Computed values

With the study of a defect (r2SCAN+rVV10, against HSE06's band edges), we obtain for interstitial H in Hg2Be2AuAlTe6 [C2] a defect formation energy for a midgap Fermi level, minimized over the allowed atomic chemical potentials of 1.78 eV. With r²SCAN, we obtain for SrSn₄Se₅ [Immm] (-2% strain applied along the [010] axis) a lattice constant a of 4.311 Å, a b lattice parameter of 5.956 Å, a cell length c of 21.59 Å, a density of 5.736 g cm⁻³, an average nearest-neighbor distance of 2.978 Å and a shortest Sr–neighbor distance in the first coordination shell of 2.978 Å.